DFT results

Pt2Cd (Fd-3m) was studied in r2SCAN+rVV10, where its shear modulus equals 38 GPa and its Young's modulus equals 107 GPa.
Within r²SCAN, SrPt2In5 (Immm) is found to have a shear modulus of 32.8 GPa, a Young's modulus of 85.6 GPa, a Poisson ratio of 0.30, a density of 9.25 g/cm³, a hydrostatic bulk modulus of 71.3 GPa and a universal anisotropy index of 0.17.
Within r2SCAN+U, Ni3(PO4)2 (P-1) is found to have a shear modulus of 42.5 GPa, a Young's modulus of 111 GPa, a Poisson ratio of 0.31, a density of 4.28 g/cm³, a hydrostatic bulk modulus of 92.1 GPa and a universal anisotropy index of 2.5.
Within r²SCAN, Sc3Ru2Rh (P4/mmm) is found to have a shear modulus of 61.6 GPa, a Young's modulus of 163 GPa, a Poisson ratio of 0.32, a density of 7.45 g/cm³, a hydrostatic bulk modulus of 151 GPa and a universal anisotropy index of 0.46.
Within r2SCAN+rVV10, C2H6Ag2N12 (C2/c) is found to have a shear modulus of 8.1 GPa, a Young's modulus of 22.2 GPa, a Poisson ratio of 0.36, a density of 3.10 g/cm³, a hydrostatic bulk modulus of 23.9 GPa and a universal anisotropy index of 4.1.
BiGaTeO6 (P312) was studied in r²SCAN, where its shear modulus equals 68.1 GPa, its Young's modulus equals 178 GPa, its Poisson ratio equals 0.30, its density equals 7.21 g/cm³, its hydrostatic bulk modulus equals 147 GPa and its universal anisotropy index equals 0.77.
ScHfMo4 (F-43m) was studied in r²SCAN, where its shear modulus equals 61.7 GPa, its Young's modulus equals 167 GPa, its Poisson ratio equals 0.35, its density equals 9.35 g/cm³, its hydrostatic bulk modulus equals 186 GPa and its universal anisotropy index equals 0.15.
BaGeOF4 (Pbcm) was studied in r²SCAN, where its shear modulus equals 27.7 GPa, its Young's modulus equals 73.4 GPa, its Poisson ratio equals 0.32, its density equals 5.31 g/cm³, its hydrostatic bulk modulus equals 67.3 GPa and its universal anisotropy index equals 1.8.
FeScF5 (C2/c) was studied in r2SCAN+U, where its shear modulus equals 36 GPa and its Young's modulus equals 96 GPa.
Within r²SCAN, V6MoRu5 (Cmmm) is found to have a shear modulus of 114 GPa, a Young's modulus of 297 GPa, a Poisson ratio of 0.30, a density of 9.27 g/cm³, a hydrostatic bulk modulus of 251 GPa and a universal anisotropy index of 0.05.
Within r²SCAN, SrMgO2 (Pnma) is found to have a shear modulus of 68 GPa and a Young's modulus of 169 GPa.
Within r²SCAN, thiospinel Lu2FeS4 is found to have a shear modulus of 31.1 GPa, a Young's modulus of 81.7 GPa, a Poisson ratio of 0.31, a density of 5.64 g/cm³, a hydrostatic bulk modulus of 73.6 GPa and a universal anisotropy index of 0.29.
Within r²SCAN, K4Hf5O12 (P-3m1) is found to have a shear modulus of 65.6 GPa, a Young's modulus of 171 GPa, a Poisson ratio of 0.31, a density of 6.85 g/cm³, a hydrostatic bulk modulus of 147 GPa and a universal anisotropy index of 0.57.
Within r²SCAN, Pd5Se2 (C2/c) is found to have a shear modulus of 26 GPa and a Young's modulus of 72 GPa.
Rh5Pt2 (R-3m) was studied in r²SCAN, where its shear modulus equals 117 GPa and its Young's modulus equals 309 GPa.
Within r2SCAN+rVV10, Sr2PtGa (R3m) is found to have a shear modulus of 7.7 GPa, a Young's modulus of 21.0 GPa, a Poisson ratio of 0.37, a density of 5.49 g/cm³, a hydrostatic bulk modulus of 23.1 GPa and a universal anisotropy index of 2.3.
La3MgBi5 (P63/mcm) was studied in r2SCAN+rVV10, where its shear modulus equals 16.0 GPa, its Young's modulus equals 43.9 GPa, its Poisson ratio equals 0.37, its density equals 9.06 g/cm³, its hydrostatic bulk modulus equals 55.9 GPa and its universal anisotropy index equals 0.94.
1T-IrTe2 was studied in r2SCAN+rVV10, where its shear modulus equals 28 GPa and its Young's modulus equals 72 GPa.
Within r²SCAN, Zr3NiIr2Ga2Al (Amm2) is found to have a shear modulus of 67.0 GPa, a Young's modulus of 177 GPa, a Poisson ratio of 0.32, a density of 9.76 g/cm³, a hydrostatic bulk modulus of 168 GPa and a universal anisotropy index of 1.7.
Zr5TiN6 (C2/m) was studied in r²SCAN, where its shear modulus equals 156 GPa, its Young's modulus equals 391 GPa, its Poisson ratio equals 0.25, its density equals 6.97 g/cm³, its hydrostatic bulk modulus equals 263 GPa and its universal anisotropy index equals 0.31.
Within r²SCAN, Mn2Ni9Al (P4/mmm) is found to have a shear modulus of 98.5 GPa, a Young's modulus of 252 GPa, a Poisson ratio of 0.28, a density of 8.30 g/cm³, a hydrostatic bulk modulus of 191 GPa and a universal anisotropy index of 1.2.
Bi3ScSe6 (P21/m) was studied in r2SCAN+rVV10, where its shear modulus equals 10.7 GPa, its Young's modulus equals 29.5 GPa, its Poisson ratio equals 0.38, its density equals 6.95 g/cm³, its hydrostatic bulk modulus equals 39.1 GPa and its universal anisotropy index equals 4.1.
Within r²SCAN, BaInGaF6 (P3m1) is found to have a shear modulus of 19.9 GPa, a Young's modulus of 52.4 GPa, a Poisson ratio of 0.31, a density of 5.39 g/cm³, a hydrostatic bulk modulus of 44.4 GPa and a universal anisotropy index of 0.22.
Within r²SCAN, Sc2WRu3 (Cmmm) is found to have a shear modulus of 101 GPa, a Young's modulus of 259 GPa, a Poisson ratio of 0.28, a density of 10.1 g/cm³, a hydrostatic bulk modulus of 194 GPa and a universal anisotropy index of 0.16.
BaPd3Si2 (C2/m) was studied in r²SCAN, where its shear modulus equals 32.9 GPa, its Young's modulus equals 88.6 GPa, its Poisson ratio equals 0.35, its density equals 7.44 g/cm³, its hydrostatic bulk modulus equals 97.0 GPa and its universal anisotropy index equals 1.6.
VMn4Co10Si5 (R-3m) was studied in r²SCAN, where its shear modulus equals 127 GPa, its Young's modulus equals 322 GPa, its Poisson ratio equals 0.27, its density equals 7.57 g/cm³, its hydrostatic bulk modulus equals 234 GPa and its universal anisotropy index equals 0.48.
Within r²SCAN, Ir2NbGa (P4/mmm) is found to have a shear modulus of 126 GPa, a Young's modulus of 327 GPa, a Poisson ratio of 0.30, a density of 15.3 g/cm³, a hydrostatic bulk modulus of 266 GPa and a universal anisotropy index of 0.16.
Cu4Be3Zn (P4/mmm) was studied in r²SCAN, where its shear modulus equals 68 GPa and its Young's modulus equals 176 GPa.
Within r²SCAN, YAg4Al2 (I4/mmm) is found to have a shear modulus of 36.7 GPa, a Young's modulus of 98.4 GPa, a Poisson ratio of 0.34, a density of 7.46 g/cm³, a hydrostatic bulk modulus of 102 GPa and a universal anisotropy index of 0.65.
Within r²SCAN, NbMoB2 (Pmc21) is found to have a shear modulus of 188 GPa, a Young's modulus of 466 GPa, a Poisson ratio of 0.24, a density of 8.05 g/cm³, a hydrostatic bulk modulus of 297 GPa and a universal anisotropy index of 0.16.
Within r2SCAN+U, MnFe2O4 (Cmcm) is found to have a shear modulus of 75 GPa and a Young's modulus of 198 GPa.
Within r²SCAN, YTa3N6 (Ia-3) is found to have a shear modulus of 95 GPa and a Young's modulus of 248 GPa.